DFT results

crystal; space group; functional; result
Au4Al3; #139; DFT-r2SCAN; unit cell volume (Z = 2) 230.2 Å³
CdZnSi2Sb4; #82; r2SCAN+rVV10; unit cell volume (16 atoms) 456.0 Å³
CaRe2O8; #12; r2SCAN+D3(BJ); "unit cell volume 346.8 Å³; number of atoms in the cell 22"
InGa4AlN6; #156; DFT-r2SCAN; "unit cell volume (12 atoms) 142.5 Å³; volume per atom 11.87 Å³"